* tetragonal Sc3CoAg2 (space group P4/mmm, no. 123), +2.25% (001) biaxial strain: GGA-PBEsol mean in-plane stress (negative in compression) 2.107 GPa